MnGe2O5 (space group P-1); vdW-DF2 (remark: not the ground state); net moment per formula unit: 5.00 μB
Ru2RhCo4Ni (space group P4/mmm); LDA (VWN); net moment per formula unit: 0.00 μB
CoPd2K2S4 (space group Fmmm); hybrid DFT (HSE06) (remark: other calculations of this phase find no net moment); net moment: 1.00 μB/formula unit
MoB2O6 (space group P1); DFT (r2SCAN); total magnetic moment: 0.00 μB per formula unit
Ga3Pd2Sr (space group Cmcm); DFT (r2SCAN); magnetic moment: 0.00 μB/formula unit
ScNdSe3 (space group Pnma); DFT-PBE (remark: 4f moments left out); total magnetic moment per formula unit: 0.00 μB
SrSnP2 (space group I-42d); HSE06+D3; magnetic moment: 0.00 μB/formula unit
AlFeCu2O4 (space group P-3m1); DFT-PBEsol (remark: other calculations of this phase find no net moment); magnetic moment: 1.00 μB per formula unit
KAgC2N2 (space group P-31m); DFT (r2SCAN); M_tot per f.u.: 0.00 μB
RbNaCrO4 (space group Cmcm); r2SCAN+rVV10; magnetic moment per formula unit: 0.00 μB
MnBiTlBr6 (space group P-31c); r2SCAN+U+rVV10; net moment per formula unit: 0.00 μB
GaAuMg (space group Pnma); DFT (r2SCAN); total magnetic moment: 0.00 μB per formula unit
CoZnCs2O4 (space group Fddd); r2SCAN+U; magnetic moment: 0.00 μB/formula unit
Zn5Sc4La (space group P4/mmm); DFT (r2SCAN); total magnetic moment: 0.00 μB per formula unit
ZnFe (space group Pm-3m); DFT (LDA) (remark: another spin order may be lower); M_tot per f.u.: 1.76 μB
NbAlSr4O8 (space group P2_1/c); r2SCAN+rVV10; net magnetic moment: 0.00 μB/formula unit